## ZnHgMgTe3 (space group P3m1)
PET-OMat-S (machine-learned potential) results
unit-cell volume (Z = 1): 201.8 Å³